First-principles data

Q: What does HSE give for CaYTa2O3N3 in R3?
A: The total spin moment per formula unit is 0.00 μB.

Task: estimate the r2SCAN-L result for Ni1 Pd3 in P6_3/mmc.
Answer: total spin moment per formula unit 1.96 μB

Q: What does r²SCAN give for O8 Rh2 Sn1 Zn3 in C2/m?
A: The total spin moment per formula unit is 0.00 μB.

Q: What does r2SCAN+U give for Cr1 O4 V1 Zn1 in Imma?
A: The total spin moment per formula unit is 1.00 μB.

Q: What does r2SCAN+rVV10 give for Ge2 O8 Si1 Ti1 in C2?
A: The total spin moment per formula unit is 0.00 μB.

Q: What does r2SCAN+rVV10 give for Cu1 S1 Sc1 Se1 in P3m1?
A: The total spin moment per formula unit is 0.00 μB.

Task: estimate the r²SCAN result for Al1 H5 K2 Na1 in Amm2.
Answer: total spin moment per formula unit 0.00 μB

Q: What does r²SCAN give for LiCrGeO4 in Imma?
A: The total spin moment per formula unit is 0.00 μB.